Calculated properties

tetragonal NbAsO5 (P4/n) / HSE06 / conventional cell volume (Z = 2): 180.2 Å³
monoclinic Cd2SnHgS2Te2 (Cm) / r²SCAN / conventional cell volume (Z = 2): 498.5 Å³
monoclinic HfZrIr6Ge8 (Cm) / PBEsol / conventional cell volume: 524.4 Å³ / number of atoms in the cell: 32
monoclinic Mg4ZnCdO6 (Pm) / SevenNet-l3i5+D3(BJ) (machine-learned potential) / conventional cell volume: 121.6 Å³ / number of formula units Z: 1
rhombohedral Ti2GaO (R3m) / r²SCAN / conventional cell volume (hexagonal axes, 12 atoms): 152.7 Å³
tetragonal LiAuCl2 (I-42d) / r²SCAN / conventional cell volume: 368.4 Å³ / number of atoms in the cell: 16
rhombohedral Rb3SbF6 (R3) / SevenNet-l3i5 (machine-learned potential) / conventional cell volume (hexagonal axes): 661.1 Å³ / number of formula units Z: 3
cubic Cs2LiLaF6 (Fm-3m) / BLYP / conventional cell volume (40 atoms): 791.1 Å³
YSn4Ta3O13 (P1) / r²SCAN / conventional cell volume: 314.8 Å³ / number of atoms in the cell: 21
trigonal Na3CrI6 (P-31c) / PBEsol / conventional cell volume (20 atoms): 708.6 Å³
tetragonal AgAlSiO4 (I-4) / SG4 / conventional cell volume: 186.4 Å³ / number of atoms in the cell: 14 / volume per atom: 13.32 Å³
rhombohedral AlHf6O9N3 (R3) / r²SCAN / conventional cell volume (hexagonal axes, Z = 3): 646.4 Å³